First-principles data

Calculations on monoclinic In4MnZnS8 (space group Cm, monoclinic) (at 300 K) with r2SCAN+rVV10 yield a lattice contribution to the thermal conductivity parallel to a of 1.6 W/(m K), a lattice thermal conductivity along the b axis of 6.6 W/(m K) and a κ_ph ∥ c of 6.4 W/(m K).